Crystal  Space group  Method  Cell volume (Z = 2) [Å³]
Sc6AsP2Sb3  C2/m, no. 12  r2SCAN+SOC  532.5